Computed values

DFT (r2SCAN) predicts that monoclinic TiWCoPtSi4 (Cm, No. 8) has a unit cell volume of 445.4 Å³ and a number of atoms in the cell of 32.
DFT (PBEsol) gives CsRbSrCaAs2 (Pmm2) a unit cell volume of 222.0 Å³, a number of formula units Z of 1 and a volume per atom of 37.01 Å³.
DFT (PBEsol) predicts that orthorhombic barium oxide BaO2 (Cmcm, No. 63) has a unit-cell volume (Z = 4) of 237.1 Å³.
r²SCAN+SOC predicts that tetragonal Ag2ZnGeTe4 (I-42m, No. 121) has a unit cell volume (16 atoms) of 490.8 Å³.